Within hybrid DFT (HSE06), MgCd3HgO5 (P1, No. 1) is found to have a unit cell volume of 155.2 Å³ and a number of formula units Z of 1. Within DFT (r2SCAN), Mg7Sn2Bi2 (R-3m) is found to have a unit cell volume (hexagonal axes, Z = 3) of 883.4 Å³. Within HSE06+D3, C12H18Cd2Cl4N6Se2 (P-1, No. 2) is found to have a unit cell volume (44 atoms) of 549.7 Å³. Within SevenNet-0+D3(BJ) (machine-learned potential), Na3GaP2O8 (C2/m, No. 12) is found to have a unit cell volume of 311.8 Å³ and a number of atoms in the cell of 28. Within MACE-MPA-0 (machine-learned potential), wolframite-type ScNbO4 (P2/c, No. 13) is found to have a unit cell volume of 144.8 Å³ and a number of formula units Z of 2. Within DFT (r2SCAN), Fe6CoPt (R-3m) is found to have a unit cell volume (hexagonal axes, Z = 3) of 293.5 Å³. Ba2LiAg3In3Ge (P-4m2, No. 115) was studied in DFT (r2SCAN), where its unit cell volume equals 262.5 Å³ and its number of formula units Z equals 1. K2FeO4 (Fd-3m, No. 227) was studied in r²SCAN+U, where its unit cell volume equals 901.6 Å³, its number of formula units Z equals 8 and its volume per atom equals 16.10 Å³. Within DFT-PBEsol, Lu2YS4 (C2/m, No. 12) is found to have a unit cell volume of 311.9 Å³ and a number of atoms in the cell of 14. Within DFT (r2SCAN), LiScSn2O6 (R3) is found to have a unit cell volume (hexagonal axes, 30 atoms) of 343.9 Å³. Within r²SCAN+rVV10, WTe3Se8 (R-3m, No. 166) is found to have a unit cell volume (hexagonal axes, Z = 3) of 978.6 Å³. Within DFT (r2SCAN), SmSbO4 (P2/c, No. 13) is found to have a unit cell volume (12 atoms) of 157.0 Å³. Nb7Co (Im-3m) was studied in PET-OMat-S (machine-learned potential), where its unit cell volume (16 atoms) equals 277.3 Å³. GaNb5O12 (Cmmm, No. 65) was studied in DFT (r2SCAN), where its unit cell volume equals 414.7 Å³, its number of formula units Z equals 2 and its volume per atom equals 11.52 Å³. ZrPtS3Te (P3m1) was studied in rVV10, where its unit cell volume equals 140.6 Å³, its number of atoms in the cell equals 6 and its volume per atom equals 23.44 Å³. MnCo2Ge (Fm-3m, No. 225) was studied in DFT (LDA), where its unit cell volume (Z = 4) equals 175.1 Å³.